Ca2AlSbO6 [P21/c] / r²SCAN / highest polar longitudinal frequency: 787 cm-1
cubic LaInF6 [Fm-3m, No. 225] / rSCAN / calculated smallest direct gap: 6.958 eV